Simulation summary

At the TM level, IrWO4 (#109) (remark: doubtful: a missing or small moment may come from starting with too little spin, or none) shows a total magnetic moment per formula unit of 0.00 μB.
At the r2SCAN level, LiCa3Y4Ir16 (P-43m) shows a total spin moment of 0.00 μB/formula unit.
According to LDA, TiCoCl6 (#146) (remark: another spin order may be lower) has a total magnetic moment of 3.00 μB per formula unit.
At the r2SCAN level, Mg3VO4 (#65) shows a net magnetic moment per formula unit of 0.00 μB.